Simulation summary

crystal & space group & theory & DOS effective mass m*_DOS (holes) [m0] & effective density of states in the valence band at 300 K [cm^-3] & E(VB) − E(VB−1) [eV] \\
\hline
triclinic SbBO₃ & P1̄, No. 2 & r²SCAN+rVV10 & 1.1 & 2.8e+19 & 0.74 \\